{"formula": "chalcostibite CuSbS2", "sg": "Pnma", "case": "substitutional germanium impurity at the sulfur site (3-fold site), 1 out of 16", "xc": "HSE06", "remark": "doubtful", "substitution energy [eV]": 2.53}
{"formula": "Zr4O5N2", "sg": "I4cm", "xc": "r2SCAN", "Zr c-axis RMS displacement at 298 K [angstrom]": 0.057, "rms displacement of Zr perpendicular to c at 298 K [angstrom]": 0.056, "O c-axis RMS displacement at 298 K [angstrom]": 0.068, "rms displacement of O perpendicular to c at 298 K [angstrom]": 0.070, "N c-axis RMS displacement at 298 K [angstrom]": 0.063, "rms displacement of N perpendicular to c at 298 K [angstrom]": 0.063}